When Zr4Co2Cd2In3 (Pbam, orthorhombic) is calculated with DFT-r2SCAN, the unit cell volume is 438.2 Å³ and the number of atoms in the cell is 22.
When Ni3Al2F15 (Cm, monoclinic) is calculated with r2SCAN+U, the unit cell volume (40 atoms) is 476.0 Å³.
When In4AsN3 (P-43m, cubic) is calculated with DFT-PBEsol, the unit cell volume is 145.7 Å³, the number of formula units Z is 1 and the volume per atom is 18.21 Å³.
When P2O3 (Fd-3m, cubic) is calculated with MACE-MPA-0+D3(BJ) (machine-learned potential), the unit cell volume (80 atoms) is 1603 Å³.
When PdAuPb4 (I422, tetragonal) is calculated with DFT-r2SCAN, the unit cell volume (Z = 2) is 299.8 Å³.
We ran B1WC on Ag2HgGeS2Se2 (Fmm2, orthorhombic) and found that its unit cell volume (32 atoms) is 766.7 Å³ and its volume per atom is 23.96 Å³.
When Ge15C (Amm2, orthorhombic) is calculated with GFN1-xTB (tight binding), the unit cell volume is 727.0 Å³ and the number of atoms in the cell is 32.
We ran DFT-r2SCAN on spinel Lu2MnS4 and found that its unit cell volume is 1301 Å³, its number of formula units Z is 8 and its volume per atom is 23.23 Å³.
We ran DFT-PBEsol on ScI3 (P63/m) and found that its unit cell volume is 324.4 Å³, its number of atoms in the cell is 8 and its volume per atom is 40.55 Å³.
We ran DFT-PBE on alpha-KO2 and found that its unit cell volume (6 atoms) is 106.4 Å³ and its volume per atom is 17.73 Å³.
We ran DFT-r2SCAN on HfPd9Sn2 (P4/mmm, tetragonal) and found that its unit cell volume (12 atoms) is 191.3 Å³ and its volume per atom is 15.94 Å³.
We ran PET-OMAD-S (machine-learned potential) on Y3InAg2 (P-3m1, trigonal) and found that its unit cell volume (6 atoms) is 143.2 Å³ and its volume per atom is 23.86 Å³.